Calculated properties

Crystal, Symmetry, Method, Isochoric heat capacity (50 K) [J/(mol K)], Isochoric heat capacity (100 K) [J/(mol K)], Isochoric heat capacity (200 K) [J/(mol K)], Isochoric heat capacity (298 K) [J/(mol K)], Isochoric heat capacity (600 K) [J/(mol K)], Isochoric heat capacity (1000 K) [J/(mol K)], experiment
LiO4RbS, "P21/c, monoclinic", r2SCAN, 39.2, 64.4, 96.6, 119.0, 151.9, 165.2, -
NASICON-type BaO24P6Ti4, -, r2SCAN, 80, 220, 434, 564, 752, 822, -
CaBe2As2, P-3m1, r2SCAN, 18.5, 52.5, 91.5, 107.0, 120.0, 123.0, -
Al5P3Se3, "Pmm2, orthorhombic", r2SCAN, 52, 116, 199, 234, 263, 271, -
NTi2Zn, "P63/mmc, hexagonal", r2SCAN, 14.4, 38.0, 67.6, 81.2, 94.0, 97.6, -
BiRuSe, "P21/c, monoclinic", r2SCAN, 21.3, 48.0, 66.0, 70.5, 73.8, 74.4, -
rhodochrosite (CMnO3), -, r2SCAN+U, 11.5, 36.5, 64.0, 79.0, 103.5, 115.0, "heat capacity = 19.48 cal/(mol K) (298 K, natural)"
FeMnO6Ti2, "P1, triclinic", r2SCAN+U, 19, 69, 150, 191, 232, 243, -